Simulation summary

crystal, space group, functional, result
In₆MoO₁₂, "R3̄, #148", r²SCAN, Fröhlich polaron coupling constant for holes 8.56; mean energy of the longitudinal polar phonons 57 meV
TiSn4O10, P-1, r²SCAN, Fröhlich polaron coupling constant for holes 2.87; binding energy E_pol of a hole polaron 225 meV; hole-polaron mass m_pol 3.0 m_e; mean energy of the longitudinal polar phonons 75 meV